[SevenNet-0+D3(BJ) (machine-learned potential)] LaFI2 in R3m: unit cell volume (hexagonal axes, Z = 3) = 368.7 Å³, volume per atom = 30.73 Å³
[DFT (PBEsol)] MnBaSb2 in I4/mmm: unit cell volume = 460.0 Å³, number of atoms in the cell = 16
[DFT (PBEsol)] MoSi2 in P4/mmm: unit cell volume = 48.64 Å³, number of formula units Z = 1
[r2SCAN meta-GGA] NiFe3Ge4 in R3: unit cell volume (hexagonal axes, 24 atoms) = 310.3 Å³
[rev-vdW-DF2] AgV2Te4 in P3m1: unit cell volume = 168.3 Å³, number of formula units Z = 1
[SCAN] TiC in P-6m2: unit cell volume = 21.47 Å³, number of formula units Z = 1
[PET-MAD-S 1.6 (machine-learned potential)] K2TeI4 in I4/mmm: unit cell volume = 623.4 Å³, number of formula units Z = 2, volume per atom = 44.53 Å³
[SCAN+rVV10] HfCaN2 in I4_1/amd: unit cell volume (16 atoms) = 203.1 Å³
[HSE06 hybrid DFT] double perovskite NiMnLa2O6 in P2_1/c: unit cell volume = 231.6 Å³, number of formula units Z = 2
[r2SCAN meta-GGA] SnIn2Au2Sb in R3m: unit cell volume (hexagonal axes, 18 atoms) = 446.5 Å³
[vdW-DF3-opt2] Pb2Cu2Ca3P4 in R-3m: unit cell volume (hexagonal axes, 33 atoms) = 728.3 Å³
[r2SCAN meta-GGA] Ga4In3N6As in Cm: unit cell volume (28 atoms) = 406.8 Å³, volume per atom = 14.53 Å³
[r2SCAN+rVV10+SOC] hexagonal WSi2 in P6_222: unit cell volume = 119.4 Å³, number of formula units Z = 3
[PET-MAD-S 1.6+D3(BJ) (machine-learned potential)] W2AlAgO8 in P2/c: unit cell volume = 272.8 Å³, number of formula units Z = 2
[BKS (force field)] α-cristobalite SiO2 in P4_12_12: unit cell volume (Z = 4) = 158.2 Å³
[DFT (PBEsol)] Sc6AlN7 in R-3m: unit cell volume (hexagonal axes, 42 atoms) = 451.0 Å³